[r2SCAN] SrBa3S4 (#65): cell volume = 508.1 Å³, number of formula units Z = 2, volume per atom = 31.76 Å³
[rev-vdW-DF2] Na2GeBr2Cl2 (#65): cell volume = 372.4 Å³, number of formula units Z = 2, volume per atom = 26.60 Å³
[r²SCAN+D3(BJ)] MnCoS2 (#115): cell volume (4 atoms) = 63.69 Å³
[r2SCAN] GeSi5C6 (R3): cell volume (hexagonal axes) = 381.2 Å³, number of atoms in the cell = 36